| Crystal | Space group | Theory | Result | measured |
|---|---|---|---|---|
| monoclinic Na$_2$Sr$_3$ThS$_6$ | C2/m | r²SCAN+rVV10 | CBM effective mass 0.57 mₑ | - |
| orthorhombic Bi$_2$O$_3$ | Pbcn | r2SCAN meta-GGA | stiffness coefficient c$_{11}$ 91.3 GPa; stiffness coefficient c$_{12}$ 17.9 GPa; stiffness coefficient c$_{13}$ 38.5 GPa; stiffness coefficient c$_{22}$ 26.8 GPa; stiffness coefficient c$_{23}$ 7.0 GPa; stiffness coefficient c$_{33}$ 112 GPa | - |
| Y2Zn2GeSi | Pmmn | r2SCAN meta-GGA | maximum ρλ over the transport axes 20.9 ×10⁻¹⁶ Ω m² | - |
| hexagonal WSe$_2$ | P$\bar{6}$m2 | r²SCAN and r²SCAN+rVV10 | static relative permittivity 10.3 | WSe2 (P63/mmc): static permittivity 9 (along c) |